| formula | space group | functional | result |
|---|---|---|---|
| monoclinic cesium potassium lithium fluoride Cs₂K₃LiF₆ | #5 | PBEsol | cell volume V 486.4 Å³; number of formula units Z 2 |
| NaCuSnSe2 | P4/nmm | HSE06 | unit cell volume (Z = 2) 227.2 Å³ |
| Sc2Zn2AsSbO2 | P4mm | r2SCAN | unit cell volume 132.9 Å³; number of formula units Z 1 |
| In4SSeTe4 | Cm | rVV10 | volume of the conventional unit cell (20 atoms) 604.9 Å³ |
| monoclinic nickel aluminum tantalum oxide NiAlTaO₆ | #13 | r²SCAN+U | conventional cell volume (Z = 2) 182.5 Å³; volume per atom 10.14 Å³ |
| BaSrHf2O6 | P4/mmm | r2SCAN | unit-cell volume 141.3 Å³; number of formula units Z 1; volume per atom 14.13 Å³ |
| trigonal indium gallium aluminum antimonide In₂Ga₃AlSb₆ | #156 | PET-MAD-S 1.6 (machine-learned potential) | unit-cell volume (Z = 1) 372.0 Å³ |
| tetragonal intermetallic La₂CuAu₂ | #127 | PBE | volume of the conventional unit cell 256.9 Å³; number of formula units Z 2 |
| cubic tungsten aluminum silicide W₆AlSi | #200 | r²SCAN+SOC | unit cell volume (Z = 1) 120.7 Å³ |
| DyTi2In4 | I4/mmm | PET-OMat-S (machine-learned potential) | unit cell volume 308.2 Å³; number of atoms in the cell 14 |
| orthorhombic intermetallic Nb₃Cd₂ | #69 | PBEsol | unit-cell volume (20 atoms) 373.3 Å³ |
| K2AuI2Br3 | P1 | PBEsol | volume of the conventional unit cell (8 atoms) 287.1 Å³ |